Computed values

Y2Th2Cr8Al5GeC6 (Amm2) was studied in r2SCAN, where its shear modulus G equals 95 GPa and its modulus of elasticity in tension equals 227 GPa.
Within r2SCAN+rVV10, VMoTe4 (P-6m2) is found to have a shear modulus G of 24.7 GPa, a modulus of elasticity in tension of 60.4 GPa, a negative ratio of transverse to axial strain of 0.23, a theoretical density of 7.02 g/cm³, a bulk modulus of elasticity of 31.3 GPa and a universal anisotropy factor A_U of 1.7.
Sr3MgZn (Cmcm) was studied in r2SCAN, where its shear modulus G equals 12.4 GPa, its modulus of elasticity in tension equals 30.6 GPa, its negative ratio of transverse to axial strain equals 0.23, its theoretical density equals 3.12 g/cm³, its bulk modulus of elasticity equals 19.0 GPa and its universal anisotropy factor A_U equals 0.15.
Sc3SiS2 (Immm) was studied in r2SCAN, where its shear modulus G equals 65.8 GPa, its modulus of elasticity in tension equals 160 GPa, its negative ratio of transverse to axial strain equals 0.22, its theoretical density equals 3.36 g/cm³, its bulk modulus of elasticity equals 94.0 GPa and its universal anisotropy factor A_U equals 0.39.
Mn2FeGa3 (Cmce) was studied in r2SCAN, where its shear modulus G equals 70 GPa and its modulus of elasticity in tension equals 173 GPa.
RbFeCl3 (C2/c) was studied in r2SCAN+U, where its shear modulus G equals 4.2 GPa, its modulus of elasticity in tension equals 11.8 GPa, its negative ratio of transverse to axial strain equals 0.39, its theoretical density equals 3.13 g/cm³, its bulk modulus of elasticity equals 17.5 GPa and its universal anisotropy factor A_U equals 11.
C14 SmOs2 was studied in r2SCAN, where its shear modulus G equals 43.1 GPa, its modulus of elasticity in tension equals 121 GPa, its negative ratio of transverse to axial strain equals 0.41, its theoretical density equals 16 g/cm³, its bulk modulus of elasticity equals 215 GPa and its universal anisotropy factor A_U equals 0.45.
Within r2SCAN, V3Ir4Al8 (Pm-3m) is found to have a shear modulus G of 96.2 GPa, a modulus of elasticity in tension of 244 GPa, a negative ratio of transverse to axial strain of 0.27, a theoretical density of 8.69 g/cm³, a bulk modulus of elasticity of 178 GPa and a universal anisotropy factor A_U of 0.86.
MgCoGe (P4/nmm) was studied in r2SCAN, where its shear modulus G equals 57 GPa and its modulus of elasticity in tension equals 142 GPa.
Mn5FeCo6 (Cmmm) was studied in r2SCAN, where its shear modulus G equals 115 GPa and its modulus of elasticity in tension equals 291 GPa.
Within r2SCAN, half-Heusler TiFeSb is found to have a shear modulus G of 65 GPa and a modulus of elasticity in tension of 160 GPa.
Within r2SCAN, Ca3MgO (Pm-3m) is found to have a shear modulus G of 26.4 GPa, a modulus of elasticity in tension of 66.0 GPa, a negative ratio of transverse to axial strain of 0.25, a theoretical density of 2.19 g/cm³, a bulk modulus of elasticity of 44.1 GPa and a universal anisotropy factor A_U of 2.3.